Calculations on ilmenite CdSnO3 [R-3] with r2SCAN with the gap of HSE06, with independent particles yield a highest principal refractive index n_max (λ → ∞) of 1.99 and a WDD single-effective-oscillator energy E_o of 8.6 eV.
Calculations on Cs2 Pa1 Sc1 Te4 [P2/m, monoclinic] with r2SCAN+rVV10 yield a theoretical E_g (with SOC) of 0.00 eV.
With HSE06 hybrid DFT, we obtain for an As monovacancy in zinc-blende AlAs a charge-state transition level (+3/+1) referenced to the VBM of 0.33 eV, a charge-state transition level (+3/+1) under the CBM of 1.76 eV, a charge-state transition level (+1/-1) referenced to the VBM of 1.29 eV and a charge-state transition level (+1/-1) under the CBM of 0.80 eV.
With r2SCAN meta-GGA, we obtain for Ag2 Au7 In2 [C2/m, monoclinic] a formation energy of -0.1 eV per atom.
With HSE06 hybrid DFT, we obtain for half-Heusler TiPtGe [F-43m] (-1.2% biaxial strain in the (110) plane) a density of 10.20 g/cm^3, an average distance from each atom to its closest neighbor of 2.545 Å, a shortest bond length from Ge to its first coordination sphere of 2.546 Å, a maximum distance from Ge to its first-shell neighbors of 2.565 Å and a strain perpendicular to the (110) plane of 0.990 %.
Calculations on Cl4 Hg1 Tl1 V1 [P21/m, monoclinic] with r2SCAN+U+rVV10 yield a magnetisation μ_0M of 0.11 T.
With HSE06 hybrid DFT, we obtain for K2La2PaS6 [C2/m] a theoretical smallest direct gap of 2.02 eV.
Calculations on La5Ag2 [C2/c] with r2SCAN meta-GGA yield a theoretical band gap E_g of 0.0 eV.